Computed values

[r2SCAN+rVV10] Mn2Zn3Sb4 (space group P-4m2): unit-cell volume = 200.5 Å³, number of atoms in the cell = 9, volume per atom = 22.28 Å³